Task: estimate the r²SCAN result for the Ru2Fe2Li2O9(201) surface (No. 60).
Answer: γ_surf 1.19 J/m2

Task: estimate the r²SCAN result for ordered Ba0.5Sr0.5PdAs2 (No. 38).
Answer: ρλ product along the least favorable axis 57.2 ×10⁻¹⁶ Ω m²

Q: What does r²SCAN give for ordered Mg0.75Zn0.25O (No. 8)?
A: The E_hull is 82 meV/atom, the cohesive energy (E_coh) is 4.80 eV/atom and the ρ_calc is 3.56 g/cc.

Q: What does r2SCAN+U+rVV10 give for the nickel dinitrate(101) surface (No. 88)?
A: The γ_surf is 0.21 J/m2.

Task: estimate the r²SCAN result for the Sc4CSb2(001) surface (No. 139) (terminated by Sc over Sb).
Answer: γ_surf 0.59 J/m2

Task: estimate the r²SCAN result for Sb2SO6 (No. 68) (in the Sb2SeO6 lattice).
Answer: conduction-band effective mass 0.70 m0

Task: estimate the r²SCAN result for InSc2Y (No. 123).
Answer: real part of the dielectric constant at a wavelength of 633 nm -7.2 and optical dielectric constant (imaginary part, 633 nm) 15

Task: estimate the r²SCAN result for LaNi4Pd (Cmmm).
Answer: average QTAIM atomic volume of La 19.6 Å3, average QTAIM atomic volume of Ni 12.8 Å3 and average QTAIM atomic volume of Pd 18.5 Å3

Q: What does r²SCAN give for La3SbO3 (No. 12) (at a temperature of 300 K)?
A: The median heat-carrier MFP is 26 nm, the median phonon group velocity (heat-carrying modes) is 2.2 km/s and the thermal-conductivity-weighted median phonon lifetime is 11 ps.

Task: estimate the r²SCAN result for Mg2ScCr3S8 (R-3m) (at 600 K).
Answer: a-axis lattice thermal conductivity 7.0 W/(m·K), κ_lat (b axis) 7.0 W/(m·K) and phonon thermal conductivity parallel to c 7.0 W/(m·K)

Q: What does PBEsol+DMFT give for L12 SnPd3?
A: The maximum dynamically screened moment of a d shell in the paramagnetic state is 0.019 Bohr magnetons, the largest instantaneous d-shell magnetic moment is 0.673 Bohr magnetons and the quasiparticle mass renormalization is 1.027.

Q: What does r2SCAN+D3(BJ) give for the strontium pyroniobate(110) surface (No. 12) (film thickness 16.9 Å)?
A: The VBM depth below vacuum is 6.46 eV.

Task: estimate the r2SCAN+rVV10 with HSE06 band edges result for a La substitutional on Ca (La_Ca) in YCaLiBr6 (No. 163) (in the growth limit that most favours this defect) (remark: further charges may be stable).
Answer: E_form at the VBM (q = +1) -3.26 eV and E_form at the VBM (q = -1) 6.16 eV

Task: estimate the r2SCAN and r2SCAN+U result for CoLaTeO6 (No. 149) (remark: signs depend on the cell's orientation).
Answer: r22^el -0.73 pm/V and r41^el 0.00 pm/V

Task: estimate the r2SCAN with HSE06 band edges result for a S substitutional on F (S_F) in caesium hexafluorohafnate (No. 164) (in the growth limit that most favours this defect) (remark: further charges may be stable).
Answer: E_form (EF at midgap) 1.96 eV

Q: What does r²SCAN give for the SrTe3O8(100) surface (No. 84) (terminated by half a plane of O over O and 2 O, from the bulk band edges)?
A: The VBM depth below vacuum is 7.66 eV.

Task: estimate the SevenNet-l3i5 (machine-learned potential) result for ZnRhSr2 (No. 38).
Answer: V/N 28.0 A^3/atom

Q: What does r2SCAN+rVV10 give for CdAmCsPo3 (No. 63)?
A: The DOS at EF is 0.43 per eV per atom.

Q: What does r²SCAN give for BaPd2S4 (P21/m)?
A: The root-mean-square displacement of Ba along one axis at 298 K is 0.117 Å, the root-mean-square displacement of Pd along one axis at 298 K is 0.092 Å and the root-mean-square displacement of S along one axis at 298 K is 0.101 Å.

Task: estimate the r²SCAN result for AuNiHf (No. 63).
Answer: DOS at EF 0.32 per eV per atom

Task: estimate the r2SCAN+U result for the CoLiF4(11-1) surface (No. 14) (terminated by F over LiCoF2, from the bulk band edges).
Answer: VBM depth below vacuum 9.76 eV

Q: What does r2SCAN shifted to the HSE06 gap give for AuLaSrO3 (No. 63)?
A: The n(0) is 2.06, the high-frequency relative permittivity is 4.23, the refractive index n (λ = 589 nm) is 2.12, the long-wavelength Δn is 0.123, the birefringence Δn at 589 nm is 0.140 and the Abbe number is 22.

Q: What does r2SCAN+U give for FeMg30CaO32 (No. 123) (remark: without scattering by spins)?
A: The r2SCAN+U phonon thermal conductivity in the a direction at 300 K from Boltzmann transport theory is 25.84 W/(m·K), the κ_lat,b (300 K, BTE, r²SCAN+U) is 25.84 W/(m·K), the κL along c at 300 K (r2SCAN+U, phonon BTE) is 27.56 W/(m·K), the phonon thermal conductivity κph in the direction where it is highest, from the Boltzmann equation with r2SCAN+U at 300 K is 27.56 W/(m·K) and the directionally averaged isotopically pure lattice thermal conductivity κ_lat at 300 K from the Boltzmann transport equation with r²SCAN+U is 27.21 W/(m·K).

Q: What does r2SCAN + spin-orbit coupling give for holes in AlTaO4 (Pnc2)?
A: The thermopower S with 1e+18 carriers/cm³ at 900 K is 772 uV/K, the thermopower S with 1e+19 carriers/cm³ at 900 K is 574 uV/K, the thermopower S with 1e+20 carriers/cm³ at 900 K is 377 uV/K and the thermopower S with 1e+21 carriers/cm³ at 900 K is 188 uV/K.